Compound & Symmetry & System & Functional & Remark & Result \\
\hline
Tl3BiSe4 & I4/mmm & - & DFT (LDA) & - & lowest optical phonon at the zone centre (negative if imaginary) 33.01 cm⁻¹ \\
tetragonal CN4Sc5 & I4/m & - & DFT-r2SCAN & - & nearest neighbours (Sc–N) 2.23 Å; nearest neighbours (Sc–C) 2.25 Å \\
AlVO4 & C2221 & - & DFT-r2SCAN & has imaginary modes & most imaginary phonon frequency -22 cm-1; highest phonon frequency 1084 cm-1; highest longitudinal phonon frequency at gamma 1084 cm-1 \\
orthorhombic EuPdTl2 & Cmcm & - & DFT-PBEsol & - & current weighted mean free path at 300 K 6.6 nm; currents spin polarisation towards the majority -7 % \\
monoclinic In3RuY6 & P2_1/m & - & DFT-r2SCAN & - & magnetic moment 0.0 μB per atom \\
monoclinic O2Zr & P2_1/c & (Al_Zr–H_i) defect complex & DFT-HSE06 & the host may rearrange around Al_Zr–H_i(+2) & net spin moment (charge +2) 2 μB \\
orthorhombic Al4AuLa & Cmcm & - & DFT-r2SCAN & metallic, and in good metals electrons carry most of the heat & bulk over shear modulus 1.57; longitudinal sound speed 5.10 km/s; transverse sound speed 2.99 km/s; mean sound speed 3.32 km/s; Debye temperature 364 K; minimum lattice thermal conductivity 0.84 W/(m K) \\
orthorhombic CsF5NiOTi & Imma & - & r2SCAN+U & - & electron mass (along a) 0.69 m_e; electron mass (along c) 26 m_e \\